## monoclinic Mn-Pt-Ni compound MnPt₆Ni₅ (space group P2/m), (0 0 1) surface plane, 6.5 Å thick
HSE06 results
remark: doubtful
vacuum work function: 4.75 eV

## L10 MnPd (space group P4/mmm), (1 0 1) surface plane
r2SCAN results
vacuum work function: 4.67 eV

## monoclinic calcium gallium oxide (Ca₆Ga₂O) (space group P2₁/c), (0 1 0) surface plane, terminated by Ca over Ca and Ga
r2SCAN results
vacuum work function: 2.37 eV

## tetragonal Ru-Al compound Ru₂Al₃ (space group I4/mmm), (1 1 0) surface plane, 8.7 Å thick
PBEsol results
vacuum work function: 4.67 eV